First-principles data

When tetragonal SrBi2Ta2O9 is calculated with GW (G0W0@r²SCAN), the calculated smallest direct gap is 4.27 eV, the Z(VBM) is 0.75, the quasi-particle pole strength at the conduction band bottom is 0.83, the calculated band gap including spin-orbit coupling is 3.27 eV and the calculated smallest direct gap including spin–orbit coupling (SOC) is 3.75 eV. As measured, SrBi2Ta2O9 (Cmc21) has a band gap of 3.94 eV (photoconductivity). We ran r²SCAN on monoclinic LaScGe2O7 (space group C2) and found that its elastic stiffness constant C44 is 56.6 GPa, its elastic stiffness constant C55 is 72.3 GPa, its elastic stiffness constant C66 is 46.4 GPa, its elastic stiffness constant C15 is -1.5 GPa, its elastic stiffness constant C25 is 39.2 GPa and its elastic stiffness constant C35 is 18.8 GPa. When monoclinic HfZr2Au6 (space group C2/m) is calculated with r²SCAN, the plasma frequency is 3.23 eV, the root-mean-square Fermi velocity is 4.05 ×10⁵ m/s, the resistivity–mean free path product (ρλ) is 20.4 ×10⁻¹⁶ Ω m², the lowest Drude plasma frequency is 2.83 eV, the ħω_p (max) is 3.67 eV and the product of bulk resistivity and mean free path (ρ0λ) along the optimal axis is 15.3 ×10⁻¹⁶ Ω m². We ran Meep, on r²SCAN on La2CdGe3 (space group Pnma) and found that its wire-grid PER at 193 nm is 14.3 dB and its optical transmission through the wire-grid polarizer (WGP) at 193 nm is 29 %. We ran r²SCAN+rVV10 on a Ti(0001) coating on β-YF3-type YF3(111) (remark: this method failed a lab check: a work of adhesion's change between two substrates) and found that its ideal work of separation (W_sep) is 1.28 J m⁻², its interfacial work of adhesion (bounded above by 2γ of the metal) is 1.28 J m⁻² and its Young–Dupré contact angle is 118 degrees. When monoclinic Y3PO3 (space group C2/m) is calculated with r²SCAN, the Fröhlich α (electrons) is 2.50, the electron-polaron binding energy Eb is 135 meV, the polaron effective mass m*p (electron) is 2.6 m₀, the hole Fröhlich parameter αh is 1.88, the hole-polaron binding energy Eb is 102 meV and the polaronic hole mass is 0.90 m₀. We ran LAK on tetragonal TaTcIrIn (space group P42/mmc) and found that its average DOS within approximately ±0.2 eV of the Fermi level is 0.093 states/eV per atom. When monoclinic Sr3Ag2Ga4 (space group C2/m) is calculated with r²SCAN, the avg. Bader vol. (Sr) is 19.9 Å³, the avg. Bader vol. (Ag) is 29.2 Å³ and the avg. Bader vol. (Ga) is 27.6 Å³. We ran r²SCAN on YTiN2 (space group R-3m) and found that its Re εr at 633 nm wavelength is -0.08 and its imaginary part of the dielectric function at 633 nm is 2.8. We ran HSE06 on triclinic ZnCrF5 (space group P-1) (temperature: 300) (remark: without scattering by spins) and found that its HSE06 BTE lattice thermal conductivity κL in the best-conducting direction at 300 K is 1.92 W/(m K), its mean phonon thermal conductivity κph at 300 K for isotopically pure material (Boltzmann transport, HSE06) is 1.56 W/(m K), its κ_lat (a axis, 300 K, HSE06 BTE) is 1.53 W/(m K), its κL along b at 300 K (BTE, HSE06) is 1.45 W/(m K) and its HSE06 lattice thermal conductivity κ_lat in the c direction at 300 K from the phonon Boltzmann equation is 1.59 W/(m K). We ran r²SCAN+rVV10 on monoclinic C7H6ClNO3S (space group P21/c) and found that its hull distance is 473 meV per atom, its cohesive energy is 4.65 eV atom⁻¹ and its density ρ is 1.74 g/cm3. When monoclinic Fe3PtP8 (space group P2/m) is calculated with r²SCAN, the formation energy per atom is -0.43 eV atom⁻¹.